DFT results

* Zn4PtNiLa2 (No. 38): DFT (r2SCAN) total DOS at the Fermi energy calculated with SOC 0.43 per eV per atom, cohesive energy including spin-orbit coupling 3.49 eV per atom
* Sn4Ir3NiMg2 (No. 115): DFT (r2SCAN) total DOS at the Fermi energy calculated with SOC 0.41 per eV per atom
* Sn5Co2 (No. 15): DFT (r2SCAN) total DOS at the Fermi energy calculated with SOC 0.51 per eV per atom
* GaPt4Ni3 (No. 139): DFT (r2SCAN) total DOS at the Fermi energy calculated with SOC 0.79 per eV per atom
* Nb4TaBa2O9 (No. 123): DFT (r2SCAN) total DOS at the Fermi energy calculated with SOC 0.14 per eV per atom
* TaRuSr2O6 (No. 12): DFT (r2SCAN) total DOS at the Fermi energy calculated with SOC 0.29 per eV per atom
* W6MoCr (P4/mmm): DFT (r2SCAN) total DOS at the Fermi energy calculated with SOC 0.46 per eV per atom
* Nb3V2W3 (Immm): DFT (r2SCAN) total DOS at the Fermi energy calculated with SOC 0.84 per eV per atom, cohesive energy including spin-orbit coupling 6.39 eV per atom
* Bi4Ca10O3 (No. 139): r²SCAN+rVV10 total DOS at the Fermi energy calculated with SOC 0.39 per eV per atom
* Sn2Ag2Ca (No. 139): DFT (r2SCAN) total DOS at the Fermi energy calculated with SOC 0.34 per eV per atom
* Y2TiTaSi2 (P-4m2): DFT (r2SCAN) total DOS at the Fermi energy calculated with SOC 0.56 per eV per atom, cohesive energy including spin-orbit coupling 5.63 eV per atom
* SnRhNi2 (No. 12): DFT (r2SCAN) total DOS at the Fermi energy calculated with SOC 0.76 per eV per atom
* HfRuP (Pnma): DFT (r2SCAN) total DOS at the Fermi energy calculated with SOC 0.59 per eV per atom, cohesive energy including spin-orbit coupling 6.33 eV per atom
* C1b PtMnSb: DFT (r2SCAN) total DOS at the Fermi energy calculated with SOC 0.30 per eV per atom
* Mn3IrTe8 (R-3m): r²SCAN+rVV10 total DOS at the Fermi energy calculated with SOC 0.40 per eV per atom
* Bi2Ca (No. 141): r²SCAN+rVV10 total DOS at the Fermi energy calculated with SOC 0.33 per eV per atom
* FeHfGe2 (No. 129): DFT (r2SCAN) total DOS at the Fermi energy calculated with SOC 0.39 per eV per atom
* MnCuTeO6 (No. 102): r²SCAN+U total DOS at the Fermi energy calculated with SOC 0.16 per eV per atom
* Sn3Rh4MgBa2 (No. 115): DFT (r2SCAN) total DOS at the Fermi energy calculated with SOC 0.46 per eV per atom
* Au2BaSi (No. 122): DFT (r2SCAN) total DOS at the Fermi energy calculated with SOC 0.10 per eV per atom
* ordered SnTa0.5Nb0.5S2 (No. 187): DFT (r2SCAN) total DOS at the Fermi energy calculated with SOC 0.29 per eV per atom
* GaAu2Pd4 (No. 1): DFT (r2SCAN) total DOS at the Fermi energy calculated with SOC 0.34 per eV per atom
* TaMgB4 (No. 191): DFT (r2SCAN) total DOS at the Fermi energy calculated with SOC 0.29 per eV per atom, cohesive energy including spin-orbit coupling 6.17 eV per atom
* NbTa2Zr (No. 123): DFT (r2SCAN) total DOS at the Fermi energy calculated with SOC 1.37 per eV per atom, cohesive energy including spin-orbit coupling 6.65 eV per atom